DFT results

Calculations on CrB-type scandium monosilicide (Cmcm) with r2SCAN meta-GGA yield a r2SCAN resistivity of a square wire of width 8 nm at 300 K, including any spin-orbit correction of 13.5 μΩ-cm, a Drude momentum relaxation time of electrons at 300 K in r2SCAN, with any spin-orbit coupling correction included of 17.2 fs, a phonon-limited electrical resistivity at 77 K from the Ziman formula of 1.43 μΩ-cm, a Drude plasma frequency from r2SCAN, SOC-corrected where applicable of 4.01 eV, a temperature coefficient of the phonon-limited resistivity at 300 K (r2SCAN, with any spin-orbit correction) of 0.411 % per K and a ρ_max/ρ_min over directions (r2SCAN, SOC-corrected where applicable) of 5.42.